formula & space group & functional & result \\
\hline
calcium gold germanide CaAuGe & No. 194 & DFT (r2SCAN) & conventional cell volume (Z = 2) 134.8 Å³; volume per atom 22.46 Å³ \\
Mg2SeTe & R3m & PET-OMAD-S (machine-learned potential) & conventional cell volume (hexagonal axes) 355.2 Å³; number of formula units Z 3; volume per atom 29.60 Å³ \\
intermetallic TaCo$_{2}$Ru & No. 123 & DFT (LDA) & conventional cell volume 49.07 Å³; number of formula units Z 1 \\
iridium selenide IrSe$_{2}$ & No. 136 & PET-MAD-S 1.6 (machine-learned potential) & conventional cell volume 122.8 Å³; number of atoms in the cell 6 \\